First-principles data

compound  symmetry  functional  remark  result
KLiBe₂Sb₂  P-3m1  PET-OMAD-S+D3(BJ) (machine-learned potential)  -  unit cell volume 119.8 Å³; number of formula units Z 1
XeC₂O₄F₂  C2/m  r²SCAN+D3(BJ)  -  unit cell volume (Z = 2) 299.8 Å³
Co₂Ni₅RuGe₂Si₆  P1  PBEsol  -  unit cell volume 184.4 Å³; number of atoms in the cell 16
Zr3NiO  Cmcm  r2SCAN  -  unit cell volume 320.9 Å³; number of formula units Z 4
LaRuSi  P4/nmm  r²SCAN+rVV10  -  unit cell volume (6 atoms) 127.5 Å³
BaMgGe  Pnma  PBEsol  -  unit cell volume (12 atoms) 327.0 Å³; volume per atom 27.25 Å³
CaInSeS  R3m  BEEF-vdW  -  unit cell volume (hexagonal axes, Z = 3) 312.6 Å³; volume per atom 26.05 Å³
LaNi2Si  R-3m  r2SCAN  -  unit cell volume (hexagonal axes) 207.9 Å³; number of formula units Z 3
ytterbium dichloride  Pnnm  MACE-MPA-0 (machine-learned potential)  -  unit cell volume 167.1 Å³; number of atoms in the cell 6; volume per atom 27.85 Å³
Co3Ni  Pm-3m  r2SCAN  -  unit cell volume 42.79 Å³; number of atoms in the cell 4
lawsonite (CaAl₂Si₂O₇(OH)₂·H₂O)  Cmcm  r2SCAN  -  unit cell volume 674.9 Å³; number of formula units Z 4
Sn5Ge3Si4  P3m1  PBEsol  -  unit cell volume (Z = 1) 316.9 Å³
Au₄OS  P-43m  PBEsol  doubtful  unit cell volume (6 atoms) 120.5 Å³
Li₂NbBiO₆  R3  SevenNet-0 (machine-learned potential)  -  unit cell volume (hexagonal axes) 371.7 Å³; number of atoms in the cell 30; volume per atom 12.39 Å³
FeAu₅  Cmmm  r2SCAN  -  unit cell volume 202.7 Å³; number of atoms in the cell 12
magnesium germanium nitride  I-42d  r2SCAN  -  unit cell volume 187.5 Å³; number of atoms in the cell 16; volume per atom 11.72 Å³
Ba3GeS5  Pnma  vdW-DF-cx  -  unit cell volume (Z = 4) 963.7 Å³
Li₇Mn₉Rh₇O₃₂  R3m  r²SCAN+U  -  unit cell volume (hexagonal axes) 1713 Å³; number of formula units Z 3; volume per atom 10.38 Å³
Ga₄PN₃  P-43m  PET-OMat-S (machine-learned potential)  -  unit cell volume 110.7 Å³; number of formula units Z 1
zincblende aluminium nitride  -  PBEsol  -  unit cell volume (Z = 4) 83.89 Å³; volume per atom 10.49 Å³
Ba₄Cu₂Au  C2/m  PBEsol  -  unit cell volume 510.5 Å³; number of formula units Z 2; volume per atom 36.46 Å³
tungsten digermanide  Fddd  PET-OMat-S (machine-learned potential)  -  unit cell volume 371.9 Å³; number of atoms in the cell 24; volume per atom 15.49 Å³
TlPd2O3  R-3m  r2SCAN  -  unit cell volume (hexagonal axes, Z = 6) 568.1 Å³
Cd4SeTe3  Pm  PBEsol  -  unit cell volume 260.7 Å³; number of formula units Z 1; volume per atom 32.59 Å³
cadmium metastannate  C2/m  SevenNet-l3i5 (machine-learned potential)  -  unit cell volume (20 atoms) 290.6 Å³; volume per atom 14.53 Å³
Sr₃AgCu₂O₆  Cmcm  r²SCAN+U  -  unit cell volume 711.4 Å³; number of atoms in the cell 48
Li₈TaO₆  R-3  LDA  -  unit cell volume (hexagonal axes, Z = 3) 375.4 Å³
lutetium oxide hydroxide  P2₁/m  r²SCAN+rVV10  -  unit cell volume (8 atoms) 81.68 Å³
RuNi₂AgAl₄  R-3m  PET-OMat-S (machine-learned potential)  -  unit cell volume (hexagonal axes, Z = 3) 323.8 Å³
ordered GaTe₀.₅S₀.₅  R-3m  r2SCAN  -  unit cell volume (hexagonal axes, 12 atoms) 257.2 Å³; volume per atom 21.43 Å³
Y₃ScO₆  Cmc2₁  PBEsol  -  unit cell volume 529.3 Å³; number of atoms in the cell 40
Ga₃PAs₂  Imm2  PBEsol  -  unit cell volume 261.1 Å³; number of atoms in the cell 12